Calculations on Ta3NbN5 (space group Cm) with DFT (r2SCAN) yield an average volume per atom of 11.2 Å^3/atom. Calculations on K3Ta2AsSe11 (space group #9) with BLYP (remark: it relaxed far from the starting structure) yield a calculated smallest direct gap of 1.28 eV. Calculations on YGa3 (space group Pm-3m) with SCAN yield an average volume per atom of 19.0 Å^3/atom. With r2SCAN+rVV10 with HSE06 band edges, we obtain for a cubic Laves phase PrMg2(111) contact on cubic HfO2(111) (remark: this method failed a lab check: a barrier's change between two metals on one substrate; 4f levels left out) an n-type Schottky barrier of 0.98 eV and a p-type Schottky barrier of 4.45 eV.